Calculated properties

r2SCAN+U run on Cu2FeF6 (copper iron fluoride) [P21/c] finished: phonon entropy at 50 K = 18.0 J/(mol K), phonon entropy at 100 K = 63.0 J/(mol K), phonon entropy at 200 K = 155.7 J/(mol K), phonon entropy at 298 K = 228.6 J/(mol K), phonon entropy at 600 K = 373.5 J/(mol K), phonon entropy at 1000 K = 485.1 J/(mol K)
PBEsol+DMFT run on Ti-Cu compound Ti2Cu [Fmmm] finished: electronic specific heat coefficient = 3.903 mJ/(mol K²)
r2SCAN+rVV10 run on Ba2Zr3S8 (barium zirconium sulfide) [C2/m] finished: C_V at 50 K = 90 J/(mol K), C_V at 100 K = 186 J/(mol K), C_V at 200 K = 272 J/(mol K), C_V at 298 K = 298 J/(mol K), C_V at 600 K = 317 J/(mol K), C_V at 1000 K = 322 J/(mol K)
r2SCAN run on SrCoAuP (strontium cobalt gold phosphide) [P4/nmm] finished: energy above hull (E_hull) = 61 meV per atom, cohesive energy = 4.10 eV atom⁻¹, total density of states (TDOS) at E_F = 0.52 per eV per atom, unenhanced Sommerfeld coefficient γ = 4.92 mJ/(mol K²), volumetric mass density = 7.86 g/cm³, formation enthalpy with spin-orbit coupling = -0.766 eV atom⁻¹